{"formula": "YPO4 (110) (I4_1/amd) deposited on CaPtF6 (01-12) (R-3)", "xc": "r²SCAN+rVV10", "work of separation [J/m²]": 0.61, "shortest distance across [Å]": 2.42, "interface dipole [eV]": 0.37}
{"formula": "O-terminated PdCoO2 (0001) with a CuPd (110) overlayer", "xc": "r²SCAN+rVV10", "work of separation [J/m²]": 2.83, "work of adhesion (at most twice the metal's surface energy) [J/m²]": 2.83, "contact angle [degrees]": 63, "spacing [Å]": 1.94}
{"formula": "TaO2 (110) (P4_2/mnm) deposited on VP (10-10) (P6_3/mmc)", "xc": "r²SCAN+rVV10", "work of separation [J/m²]": 1.31, "shortest distance across [Å]": 1.66, "contact potential [eV]": -0.33}
{"formula": "Au (111) (Fm-3m) deposited on TiW (111) (Fd-3m) [bcc (111)]", "xc": "r²SCAN+rVV10", "work of separation [J/m²]": 3.95, "shortest distance across [Å]": 2.59, "contact potential [eV]": 1.98}
{"formula": "TaO2 (100) (P4_2/mnm) deposited on Mg2Sn (111) (Fm-3m)", "xc": "r²SCAN+rVV10", "remark": "this method failed a lab check: work of separation", "work of separation [J/m²]": 0.95}
{"formula": "MgCN2 (01-12) (R-3m) deposited on PbSe (100) (Fm-3m)", "xc": "r²SCAN+rVV10", "work of separation [J/m²]": 0.35, "shortest distance across [Å]": 2.91, "interface dipole [eV]": -0.11}
{"formula": "Pnma BaI2(100) on C2221 Y3TaO7(010)", "xc": "r²SCAN+rVV10", "work of separation [J/m²]": 0.73, "shortest distance across [Å]": 2.39, "interface dipole [eV]": 0.52}
{"formula": "Pm-3m ScAl3(111) on Fm-3m Pt(111)", "xc": "r²SCAN+rVV10", "work of separation [J/m²]": 4.71, "shortest distance across [Å]": 2.36, "contact potential [eV]": -1.48}
{"formula": "ZrO2 (101) (P4_2/nmc) deposited on AlNbO4 (001) (C2/m)", "xc": "r²SCAN+rVV10", "work of separation [J/m²]": 1.71, "shortest distance across [Å]": 2.02, "interface dipole [eV]": -0.14}
{"formula": "P4/nmm WO3(001) on Fd-3m MgIn2S4(100)", "xc": "r²SCAN+rVV10", "work of separation [J/m²]": 1.11, "shortest distance across [Å]": 1.99, "interface dipole [eV]": -0.248}
{"formula": "Ga2O3 (0001) (R-3c) deposited on PbS (111) (Fm-3m)", "xc": "r²SCAN+rVV10", "work of separation [J/m²]": 0.99, "shortest distance across [Å]": 2.25, "interface dipole [eV]": 0.04}
{"formula": "PdSi (011) with a Tl (0001) overlayer", "xc": "r²SCAN+rVV10", "work of separation [J/m²]": 1.33, "work of adhesion (at most twice the metal's surface energy) [J/m²]": 0.94, "contact angle [degrees]": 0, "spacing [Å]": 2.15}
{"formula": "CaMg2As2 (10-11) (P-3m1) deposited on InS (010) (Pnnm)", "xc": "r²SCAN+rVV10", "work of separation [J/m²]": 0.864, "shortest distance across [Å]": 2.38, "interface dipole [eV]": -2.19}
{"formula": "LaMg (110) (Pm-3m) deposited on BP (110) (F-43m)", "xc": "r²SCAN+rVV10", "remark": "this method failed a lab check: work of separation", "work of separation [J/m²]": 2.41}
{"formula": "KCl (100) (Fm-3m) deposited on SrSe (100) (Fm-3m), lattice match 2", "xc": "r²SCAN+rVV10", "work of separation [J/m²]": 0.225, "shortest distance across [Å]": 3.45, "interface dipole [eV]": -0.261}
{"formula": "Ru (0001) (P6_3/mmc) deposited on Mo2C (010) (Pbcn)", "xc": "r²SCAN+rVV10", "work of separation [J/m²]": 5.12, "shortest distance across [Å]": 2.07, "contact potential [eV]": 0.75}
{"formula": "LaGa2 (10-11) (P6/mmm) deposited on TaP (101) (I4_1md)", "xc": "r²SCAN+rVV10", "work of separation [J/m²]": 2.54, "shortest distance across [Å]": 2.66, "contact potential [eV]": -1.03}
{"formula": "Pm-3m NdCd(111) on Fm-3m Pd(111)", "xc": "r²SCAN+rVV10", "work of separation [J/m²]": 3.75, "shortest distance across [Å]": 2.67, "contact potential [eV]": -2.73}
{"formula": "Na3P (0001) (P6_3/mmc) deposited on TlBiS2 (0001) (R-3m)", "xc": "r²SCAN+rVV10", "work of separation [J/m²]": 0.76, "shortest distance across [Å]": 2.68, "interface dipole [eV]": -1.22}
{"formula": "LaAlO3 (110) (Pm-3m) deposited on TlI (010) (Cmcm)", "xc": "r²SCAN+rVV10", "work of separation [J/m²]": 0.554, "shortest distance across [Å]": 2.58, "interface dipole [eV]": 0.179}
{"formula": "Ga2O3 (100) (C2/m) deposited on Ga4GeO8 (001) (C2/m)", "xc": "r²SCAN+rVV10", "work of separation [J/m²]": 1.51, "shortest distance across [Å]": 1.86, "interface dipole [eV]": -1.22}
{"formula": "InBi (001) (P4/nmm) deposited on LaMg (100) (Pm-3m)", "xc": "r²SCAN+rVV10", "work of separation [J/m²]": 1.95, "shortest distance across [Å]": 3.08, "contact potential [eV]": 2.11}
{"formula": "Cr(110) on CoSi(001) (FeSi structure)", "xc": "r²SCAN+rVV10", "remark": "this method failed its lab check", "work of separation [J/m²]": 3.78, "work of adhesion (at most twice the metal's surface energy) [J/m²]": 3.78, "contact angle [degrees]": 78}
{"formula": "CoSi (111) (P2_13) deposited on Er (0001) (P6_3/mmc)", "xc": "r²SCAN+rVV10", "work of separation [J/m²]": 4.45, "shortest distance across [Å]": 2.67, "contact potential [eV]": 1.54}